First-principles data

1. BiKO2 (C2/c, No. 15), (010) slab: band alignment in G0W0 (on r²SCAN's bands) E_vac − E_VBM at the G0W0 level 4.85 eV, G0W0 electron affinity of the most stable surface 1.62 eV
2. Be4TeSe3 (P3m1), (11-20) surface: band alignment in G0W0 (on r²SCAN's bands) E_vac − E_VBM at the G0W0 level 5.99 eV, G0W0 electron affinity of the most stable surface 2.53 eV